rhombohedral Bi3SbTe3 (R3m, No. 160) by r2SCAN+rVV10 -> ρ_calc 7.89 g/cm^3, ΔE vs. competing phases 1 meV/atom, cohesive energy E_c 2.76 eV per atom, DOS at E_F 0.015 per eV per atom
WC-type HfS by r²SCAN -> ρ_calc 10.21 g/cm^3, ΔE vs. competing phases -149 meV/atom, cohesive energy E_c 6.35 eV per atom, DOS at E_F 0.06 per eV per atom
monoclinic LuOHCl2 (C2/m, No. 12) by r2SCAN+D4 -> ρ_calc 4.52 g/cm^3
cubic Ti-Ta-Co compound TiTaCo2 (Fm-3m, No. 225) by GGA-PBE -> ρ_calc 10.34 g/cm^3, ΔE vs. competing phases 69 meV/atom, cohesive energy E_c 6.13 eV per atom, DOS at E_F 0.94 per eV per atom